Calculations on V3Mn2Ru in P4/mmm with r²SCAN yield a states at the Fermi level per eV per atom of its element (V 3d) of 0.66, a states at the Fermi level per eV per atom of its element (Mn 3d) of 0.33 and a states at the Fermi level per eV per atom of its element (Ru 4d) of 0.58.
With r2SCAN+rVV10, we obtain for RhIrTe4 in P2/m a states at the Fermi level per eV per atom of its element (Rh 4d) of 0.33, a states at the Fermi level per eV per atom of its element (Ir 5d) of 0.48, a states at the Fermi level per eV per atom of its element (Te 5s) of 0.014 and a states at the Fermi level per eV per atom of its element (Te 5p) of 0.58.